First-principles data

* CeCrZrO6 [P42nm]: r²SCAN+U net magnetic moment 0.22 μB/atom
* Eu3Ga2P4 [C2/c]: r2SCAN net magnetic moment 2.33 μB/atom
* KCo3Fe(PO4)3 [Pnnm]: r²SCAN+U net magnetic moment 0.35 μB/atom
* Bi2SbSe5 [P2/c]: r²SCAN+rVV10 net magnetic moment 0.00 μB/atom
* RuIr4Co3 [P4/mmm], (110) surface, 3.7 Å film: N12 net magnetic moment 0.82 μB/atom
* NiPd6Ag [P4/mmm]: r2SCAN net magnetic moment 0.33 μB/atom
* Y2AgAl3 [Cm]: r2SCAN net magnetic moment 0.09 μB/atom
* Cu2As2TeSe [Pmn21]: r2SCAN net magnetic moment 0.00 μB/atom
* Ta11Ru4 [P42/mnm]: PBEsol net magnetic moment 0.00 μB/atom
* TlHgFeF6 [P-31c]: r²SCAN+U net magnetic moment 0.00 μB/atom
* Na3Rh2VSe6 [C2/m]: r2SCAN net magnetic moment 0.17 μB/atom
* Li2CdSiTe4 [I-4]: r²SCAN+rVV10 net magnetic moment 0.00 μB/atom